Simulation summary

formula & space group & functional & vibrational free energy (50 K) [meV/atom] & vibrational free energy (100 K) [meV/atom] & vibrational free energy (200 K) [meV/atom] & vibrational free energy (298 K) [meV/atom] & vibrational free energy (600 K) [meV/atom] & vibrational free energy (1000 K) [meV/atom] \\
\hline
CaI$_{2}$ (calcium diiodide) & P$\bar{3}$m1, No. 164 & r²SCAN+rVV10 & 17 & 9 & -23 & -67 & -244 & -539 \\
Mg$_{6}$CoO$_{8}$ & Fm$\bar{3}$m, No. 225 & r²SCAN+U & 77 & 76 & 72 & 62 & -5 & -147 \\